HfW in Fd-3m by r2SCAN → volume of the unit cell (16 atoms) 290.1 Å³
Ca3SrTaNbO9 in P3m1 by PBEsol → volume of the unit cell 223.5 Å³, number of atoms in the cell 15, volume per atom 14.90 Å³